First-principles data

Within r2SCAN, a TaSi₂ contact on InGaP₂ (110) is found to have an interfacial energy σ of 1.46 J m⁻². Within r2SCAN with spin–orbit coupling, hole-type charge carriers in Cl₄OsSc₄ in No. 15 (remark: The undoped crystal's own electrons and holes change the coefficient by 10 μV/K or more up to 10¹⁸ per cm³ at 600 K and up to 10²⁰ at 900 K, and the second set's often at heavier doping and lower temperature too. Those values hang on the gap, and on giving electrons and holes the same relaxation time. r2SCAN usually makes a gap too narrow. HSE06 gives these bands a gap of 1.30 eV) is found to have a 300 K Seebeck coefficient when doped to 1e+18 carriers per cubic centimeter of 682 uV/K, a 300 K Seebeck coefficient when doped to 1e+19 carriers per cubic centimeter of 484 uV/K, a 300 K Seebeck coefficient when doped to 1e+20 carriers per cubic centimeter of 285 uV/K and a 300 K Seebeck coefficient when doped to 1e+21 carriers per cubic centimeter of 84 uV/K. Within r2SCAN+rVV10 shifted to the HSE06 gap, Br₆CsK₂Na₃ in No. 12 is found to have a threshold energy for direct absorption of 1 per micrometer of 5.41 eV, a calculated absorption onset relative to the band gap of 0.06 eV, a threshold energy for direct absorption of 10 per micrometer of 6.20 eV, an α_dir(589 nm) of 0.00 per μm and a photovoltaic efficiency limit of a 0.5 μm film from direct optical transitions of 0.0 %. Ba3CaY3Te8 in R-3m was studied in r2SCAN+rVV10, where its Im ε_inter at ħω = 3 eV equals 7.7 and its Im ε_inter at ħω = 5 eV equals 7.9. ErS₃Sc in No. 62 (temp. 600 K) was studied in r2SCAN, where its median mean free path of heat-carrying phonons equals 3.5 nm, its median vg of heat-carrying phonons equals 2.0 km s⁻¹ and its median phonon scattering time for heat-carrying modes equals 2.2 ps. The V_Zr defect in 1T-S₂Zr in No. 164 was studied in r2SCAN+rVV10 with HSE06 band edges (remark: further charges may be stable), where its zero-phonon transition energy for electron capture by the q = -1 defect equals 0.95 eV, its lattice reorganization energy λ (e⁻ capture, initial q = -1) equals 0.30 eV, its ⟨ħω⟩ (e⁻ capture, initial q = -1) equals 29 meV, its lower limit of the Huang-Rhys parameter for electron capture at q = -1 equals 10.3, its classical ΔEb for nonradiative electron capture at charge -1 equals 0.35 eV and its free-to-bound emission peak (radiative electron capture, initial q = -1) equals 0.65 eV. a Co₄Ge₃Sb₆Te₃(31̄2̄4) slab in No. 148 (spin-unpolarized) was studied in r2SCAN, where its surface energy per unit area equals 0.9 J m⁻². Br₆MnRb₂Sn in No. 225 was studied in r2SCAN+U+rVV10 shifted to the HSE06 gap, where its threshold energy for direct absorption of 10 per micrometer equals 3.38 eV, its α_dir(589 nm) equals 0.00 per μm and its photovoltaic efficiency limit of a 0.5 μm film from direct optical transitions equals 4.7 %. Within r2SCAN, Ir₆MgSc₅ in No. 71 is found to have a hyperbolic bandwidth of 0.00 eV and an interband ε2 averaged over 800–2500 nm of 46. Within HSE06, the S_N defect in orthorhombic CKN in No. 59 (on 1 of 8 sublattice sites) is found to have a cell parameter a of 4.305 Å, a b-axis length of 6.222 Å, a unit-cell edge length c of 5.381 Å, a mean separation between the doped site and its nearest neighbour (NN) of 1.598 Å and a ΔV/V (per-atom volumes) of 3.837 %. RbAgH2Cl4 in I222 was studied in HSE06, where its calculated Eg (direct) equals 5.12 eV and its calculated Eg^SOC equals 4.77 eV. Within AM05, AgPtZn₂ in No. 225 is found to have a volume per atom of 14 Å3/atom. Within r2SCAN, RbIO2F2 in Pca21 is found to have an rms atomic displacement of rubidium per Cartesian direction at 0 K of 0.056 Å, an rms atomic displacement of iodine per Cartesian direction at 0 K of 0.042 Å, an rms atomic displacement of oxygen per Cartesian direction at 0 K of 0.077 Å and an rms atomic displacement of fluorine per Cartesian direction at 0 K of 0.082 Å. Ag₂NSr₅ in No. 69 was studied in r2SCAN+rVV10, where its R at λ = 450 nm equals 35 %, its R at λ = 550 nm equals 30 %, its R at λ = 633 nm equals 41 % and its R at λ = 650 nm equals 43 %. Within r2SCAN+U, at the ground state's structure, ClHSr in No. 129 is found to have a predicted Ce³⁺ 5d level position below the host CBM of 0.83 eV. Within HSE06+BSE, Cl₃In in No. 12 is found to have an EB of the lowest-lying direct exciton of 1.312 eV, a lowest bright exciton energy of 3.907 eV and a BSE refractive index at 589 nm of 1.921. Within r2SCAN+rVV10, a Hg₃S₂Te(110) slab in No. 9 (terminated by Hg over Te and Hg and, on the other side, terminated by Te over Hg and S) is found to have an average surface energy of the two slab faces of 0.40 J m⁻² and a half the trace of the mean surface stress tensor (tensile positive) of 0.2 N/m. Ga₂Mg in No. 55 was studied in r2SCAN, where its elastic modulus c44 equals 17.5 GPa, its elastic modulus c55 equals 3.7 GPa and its elastic modulus c66 equals 39.2 GPa. Within PBEsol, CuW₄ in No. 139 is found to have a volume per atom of 15 Å3/atom. O₃₂SiTi₇Zn₁₆ in No. 12 was studied in r2SCANh, where its ρ_calc equals 5.39 g/cm³ and its E_compound − E_competing phases equals 46 meV/atom. Li4NiWO6 in C2 was studied in r2SCAN+U, where its Weiss temperature θW equals 1.9 K. PrBi in Fm-3m was studied in r2SCAN+rVV10, where its g(EF) equals 0.12 per eV per atom. Pt₃Te₂ in No. 155 was studied in r2SCAN, where its resistivity ρ at 300 K equals 21 μΩ·cm. Within r2SCAN, PdScZr in No. 63 is found to have a R at λ = 450 nm of 54 %, a R at λ = 550 nm of 58 %, a R at λ = 633 nm of 60 % and a R at λ = 650 nm of 60 %.